First-principles data

Q: What does GW (G₀W₀@r2SCAN) give for Cu-site Na (Na(Cu)) (site 2 of 2) in Cu2ZnSnS4 (I-4) (site fraction 1/8)?
A: The computed largest gap near E_F is 0.702 eV and the computed energy gap between occupied and unoccupied states is 0.702 eV.

Task: estimate the r²SCAN result for Nb2Co2In (P4/mbm).
Answer: theoretical density 8.99 g/cm^3

Task: estimate the r2SCAN+U+rVV10 result for CsTi2Br7 (P21/m).
Answer: magnetization M 0.00 μ_B/atom

Task: estimate the r²SCAN result for AgZnGaS3 (Cm).
Answer: hole effective mass along the b axis 0.42 m_e, m_h* (2° from c) 2.9 m_e and effective hole mass along a direction tilted 2° from the normal to the b–c plane 9.8 m_e

Q: What does HISS give for NbMo4Pt2Al (P-4m2)?
A: The D(E) averaged from about 0.2 eV below to about 0.2 eV above E_F is 0.601 states/eV per atom.

Q: What does r2SCAN+U give for SrMn3Cr4O12 (Im-3)?
A: The C11 is 356 GPa, the C12 is 147 GPa and the C44 is 103 GPa.

Task: estimate the r²SCAN result for LaAu2InAl (P4/nmm).
Answer: La 5d electron count per atom (filled states) 2.1, La 5d-band center vs. E_F (occupied states) -2.29 eV, La 4f electron count per atom (filled states) 0.1, La 4f-band center vs. E_F (occupied states) -1.89 eV, Au 5d electron count per atom (filled states) 9.6 and Au 5d-band center vs. E_F (occupied states) -5.14 eV

Q: What does r2SCAN+U give for Mg3Mn5O4(BO3)4 (P1)?
A: The electron effective mass along b is 4.4 m_e and the m_e* at 2° from the (100) plane normal is 25 m_e.

Task: estimate the r2SCAN+D3 result for LuCo3 (R-3m).
Answer: formation energy from the elements -0.17 eV atom⁻¹

Task: estimate the r2SCAN + spin-orbit coupling result for Cr2Ni9Sn (P4/mmm).
Answer: spin magnetization μ₀M 0.36 T

Q: What does r²SCAN give for the (100) surface of CaZn2AlSi (Imm2) (12.0 Å film)?
A: The avg. NN distance r_NN is 2.601 Å, the slab thickness between the outermost nuclei is 10.39 Å and the separation of the closest pair of atoms is 2.404 Å.

Q: What does r2SCAN shifted to the HSE06 gap give for KAlB14 (Imma)?
A: The refractive index in the long-wavelength limit is 2.86, the electronic dielectric constant is 8.19, the refractive index at a wavelength of 589 nm is 3.02, the birefringence Δn at long wavelengths is 0.114, the Δn at 589 nm is 0.159 and the ν_d is 15.